Calculated properties

Calculations on Nb4W5Mo in P4/mmm with DFT (r2SCAN) yield a lightness (L*) of 80, an a* value of 1, a b* (CIELAB color) of 2 and a C* (CIELAB color) of 3.

Calculations on Hf3Rh2Ga3 in P-62m with DFT (r2SCAN) yield a lightness (L*) of 79, an a* value of 2, a b* (CIELAB color) of 3 and a C* (CIELAB color) of 4.